Calculated properties

## La2MgRh3Ga4 (P-4m2)
r2SCAN results
bulk modulus K: 101 GPa

## Mo3Sn (P4/mmm)
HSE06 results
bulk modulus K: 235 GPa

## Hf2ZrIrAu2Al3 (Amm2)
r2SCAN results
bulk modulus K: 159 GPa

## ScFeGe₂ (No. 55)
r2SCAN results
bulk modulus K: 106 GPa